Hf2BF2 (R-3m), no spin; r²SCAN+rVV10; calculated bandgap: 0.00 eV
tetragonal Pb2CoZnS4 (P4/mmm, tetragonal); PBE+U; N(E) within ~0.2 eV of EF: 0.154 states/eV per atom; spin polarization P close to the Fermi level: 1.09 %
orthorhombic GaTeCl (Pnnm, orthorhombic); r²SCAN+D4; electron DOS mass: 1.44 m_0; smallest vertical gap to the next band up among states near the conduction band edge: 0.00 eV; m*e along the lightest axis: 0.20 m_0; m*e along the heaviest axis: 3.91 m_0; interband spacing to the next-higher band at the electron band edge: 0.14 eV; m*_DOS,h: 0.75 m_0
monoclinic CaNbO3(OH) (P2_1, monoclinic); DFT-r2SCAN; enthalpy of formation: -2.71 eV atom⁻¹